DFT results

Q: What does r2SCAN meta-GGA give for hexagonal ErPdPb in P-62m, hexagonal?
A: The bulk modulus K is 96 GPa.